{"compound": "trigonal KTmCdBr6", "space_group": "P-31c", "method": "r2SCAN+rVV10", "volume of the unit cell [Å³]": 607.7, "number of formula units Z": 2}
{"compound": "monoclinic GeCSi2O8", "space_group": "C2", "method": "DFT (PBE)", "volume of the unit cell (24 atoms) [Å³]": 297.0, "volume per atom [Å³]": 12.38}
{"compound": "rhombohedral Mg2InN", "space_group": "R-3m", "method": "DFT (r2SCAN)", "cell volume (hexagonal axes) [Å³]": 203.3, "number of formula units Z": 3}
{"compound": "monoclinic TaMoSe4", "space_group": "C2/m", "method": "PBE+D3(BJ)", "volume of the conventional unit cell [Å³]": 489.6, "number of atoms in the cell": 24}
{"compound": "trigonal Co3Te4I2", "space_group": "P-3m1", "method": "r2SCAN+D4", "cell volume V [Å³]": 219.2, "number of atoms in the cell": 9, "volume per atom [Å³]": 24.35}
{"compound": "monoclinic ordered GaAs0.5P0.5", "space_group": "P21/m", "method": "GFN1-xTB (tight binding)", "volume of the unit cell (16 atoms) [Å³]": 391.2}
{"compound": "rhombohedral Cr3MnSi4", "space_group": "R3", "method": "DFT (PBE)", "remark": "doubtful", "unit cell volume (hexagonal axes, 24 atoms) [Å³]": 288.8}
{"compound": "triclinic AuTeH", "space_group": "P-1", "method": "r2SCAN+D3(BJ)", "unit-cell volume [Å³]": 144.1, "number of formula units Z": 2}
{"compound": "hexagonal BaSn5", "space_group": "P6/mmm", "method": "HSEsol", "unit cell volume (6 atoms) [Å³]": 172.2, "volume per atom [Å³]": 28.70}
{"compound": "monoclinic FeNi2Te4", "space_group": "C2/m", "method": "DFT (r2SCAN)", "unit-cell volume (Z = 2) [Å³]": 279.2}
{"compound": "trigonal BaMg2SbBi", "space_group": "P3m1", "method": "PET-OMAD-S (machine-learned potential)", "conventional cell volume (Z = 1) [Å³]": 162.4}
{"compound": "NaMgSb", "space_group": "Pnma", "method": "HSE06+D3", "cell volume V [Å³]": 292.8, "number of atoms in the cell": 12}
{"compound": "monoclinic Cu3Ge15O26", "space_group": "Cm", "method": "DFT (r2SCAN)", "unit cell volume (88 atoms) [Å³]": 909.0}
{"compound": "orthorhombic Cd3Se2S", "space_group": "Imm2", "method": "Stillinger-Weber (force field)", "unit cell volume (Z = 2) [Å³]": 320.4}
{"compound": "cubic Sr2AuSb", "space_group": "Fm-3m", "method": "DFT (LDA)", "cell volume V (Z = 4) [Å³]": 450.1, "volume per atom [Å³]": 28.13}
{"compound": "Al4P2NSb", "space_group": "Pmm2", "method": "PET-OMAD-S (machine-learned potential)", "volume of the conventional unit cell (8 atoms) [Å³]": 150.0}
{"compound": "trigonal RbFeO6I", "space_group": "P312", "method": "DFT (PBEsol)", "remark": "doubtful: two programs disagree under PBEsol", "unit-cell volume [Å³]": 141.8, "number of atoms in the cell": 9}
{"compound": "Al5P3As2", "space_group": "R3m", "method": "DFT (PBE)", "unit cell volume (hexagonal axes) [Å³]": 656.7, "number of formula units Z": 3}
{"compound": "monoclinic AsNO", "space_group": "Cc", "method": "mBEEF", "conventional cell volume [Å³]": 181.6, "number of atoms in the cell": 12}
{"compound": "triclinic Li2TiS3", "space_group": "P-1", "method": "DFT (r2SCAN)", "unit cell volume [Å³]": 197.2, "number of atoms in the cell": 12}
{"compound": "cubic UIr3", "space_group": "Pm-3m", "method": "HISS", "volume of the unit cell (Z = 1) [Å³]": 63.38}
{"compound": "monoclinic Ni2Mn3O8", "space_group": "C2/m", "method": "r2SCAN+U", "unit cell volume [Å³]": 259.0, "number of formula units Z": 2}
{"compound": "trigonal V2O", "space_group": "P-3m1", "method": "DFT (PBEsol)", "cell volume V [Å³]": 30.73, "number of atoms in the cell": 3}
{"compound": "rhombohedral Cs2LiMoCl6", "space_group": "R-3m", "method": "r2SCAN+U+rVV10", "unit cell volume (hexagonal axes) [Å³]": 1600, "number of formula units Z": 6}